VFeGe in C2/m by r2SCAN → formation energy -0.16 eV/atom